## La3TiAl2O9 (#164), at 3 GPa
EV93 results
average DOS within approximately ±0.4 eV of the Fermi level: 0.336 states/eV per atom
spin polarization near the Fermi level: 59.75 %
maximum atom-resolved spin moment: 0.666 μ_B

## NpO2(CO3) (#44)
r2SCAN+rVV10 results
calculated VBM–CBM gap: 1.0 eV

## AgV2AsO8 (P-3m1)
r2SCAN results
remark: has imaginary modes
most negative vibrational frequency of the lattice: -113 cm^-1
highest phonon frequency ω_max: 1047 cm^-1
zone-center wavenumber νLO of the highest longitudinal mode: 1047 cm^-1

## LiTiON (Pmmn)
r2SCAN shifted to the HSE06 gap results
refractive index along the a axis at 589 nm: 3.00
index of refraction for b-polarized light (589 nm): 3.33
refractive index at 589 nm for light polarized along c: 2.52